With r2SCAN+U, we obtain for monoclinic CaVSi2O6 (#15) a modulus of rigidity of 65 GPa and an E of 164 GPa.
Calculations on Ti2GaAl (P4/mmm) with r2SCAN meta-GGA yield a modulus of rigidity of 80.1 GPa, an E of 198 GPa, a lateral contraction ratio ν of 0.24, a mass density of 5.09 g/cm^3, a B of 125 GPa and a universal anisotropy factor AU of 0.68.
Calculations on rhombohedral LaNi2Si (#166) with r2SCAN meta-GGA yield a modulus of rigidity of 29 GPa and an E of 80 GPa.
Calculations on rhombohedral ScFeCo2 (#166) with r2SCAN meta-GGA yield a modulus of rigidity of 55.9 GPa, an E of 149 GPa, a lateral contraction ratio ν of 0.33, a mass density of 6.68 g/cm^3, a B of 146 GPa and a universal anisotropy factor AU of 0.67.
Calculations on tetragonal Cu2ZnCr8TiS16 (#115) with r2SCAN meta-GGA yield a modulus of rigidity of 43 GPa and an E of 111 GPa.
With r2SCAN meta-GGA, we obtain for tetragonal ThAsSe (#129) a modulus of rigidity of 44.0 GPa, an E of 114 GPa, a lateral contraction ratio ν of 0.29, a mass density of 8.74 g/cm^3, a B of 90.8 GPa and a universal anisotropy factor AU of 0.02.
Calculations on tetragonal Cs3MnCl5 (#140) with r2SCAN+U+rVV10 yield a modulus of rigidity of 9.1 GPa, an E of 22.9 GPa, a lateral contraction ratio ν of 0.26, a mass density of 3.44 g/cm^3, a B of 16.0 GPa and a universal anisotropy factor AU of 0.64. In the lab, it shows a density of 3.3 g/cm³ (Cs3CoCl5 type, X-ray density).
With r2SCAN meta-GGA, we obtain for orthorhombic Y2CoIrSi4 (#38) a modulus of rigidity of 56.4 GPa, an E of 149 GPa, a lateral contraction ratio ν of 0.32, a mass density of 6.62 g/cm^3, a B of 134 GPa and a universal anisotropy factor AU of 0.17.
Calculations on MgZr6Sn (P-6m2) with r2SCAN meta-GGA yield a modulus of rigidity of 46.9 GPa, an E of 121 GPa, a lateral contraction ratio ν of 0.29, a mass density of 6.39 g/cm^3, a B of 94.5 GPa and a universal anisotropy factor AU of 0.07.
With r2SCAN meta-GGA, we obtain for hexagonal Ti6PtSb2 (#189) a modulus of rigidity of 64.3 GPa, an E of 166 GPa, a lateral contraction ratio ν of 0.29, a mass density of 7.41 g/cm^3, a B of 132 GPa and a universal anisotropy factor AU of 0.22.
With r2SCAN+rVV10, we obtain for tetragonal La5RhTe4 (#139) a modulus of rigidity of 28.3 GPa, an E of 72.7 GPa, a lateral contraction ratio ν of 0.29, a mass density of 6.68 g/cm^3, a B of 56.4 GPa and a universal anisotropy factor AU of 2.0.
With r2SCAN meta-GGA, we obtain for Heusler DyCu2In a modulus of rigidity of 44.9 GPa, an E of 117 GPa, a lateral contraction ratio ν of 0.30, a mass density of 9.47 g/cm^3, a B of 96.9 GPa and a universal anisotropy factor AU of 0.20.